DFT results

Formula & Symmetry & Method & Remark & Result \\
\hline
rubidium dibromoiodide & R$\bar{3}$m & SG4 & - & unit cell volume (hexagonal axes) 453.6 Å³; number of formula units Z 3 \\
Cd4 S1 Se1 Te2 & Amm2 & PET-OMAD-S (machine-learned potential) & - & unit-cell volume 482.2 Å³; number of formula units Z 2 \\
nickel tungstate & P2/c & SevenNet-l3i5 (machine-learned potential) & not the ground state & unit cell volume (12 atoms) 134.9 Å³ \\
Al2 As2 In3 Sb3 & Cm & DFT (r2SCAN) & - & unit cell volume 596.8 Å³; number of formula units Z 2; volume per atom 29.84 Å³ \\
Heusler HfPd2Sn & Fm-3m & DFT (r2SCAN) & - & cell volume V (Z = 4) 282.2 Å³ \\
Be2 Mg1 N2 & P$\bar{4}$m2 & DFT (r2SCAN) & - & volume of the unit cell (5 atoms) 43.05 Å³ \\
Ga1 La1 N2 & P3$_{1}$21 & DFT (r2SCAN) & - & unit-cell volume (12 atoms) 182.4 Å³; volume per atom 15.20 Å³ \\
WC-type ZrSe & - & DFT (r2SCAN) & - & conventional cell volume (2 atoms) 40.24 Å³; volume per atom 20.12 Å³ \\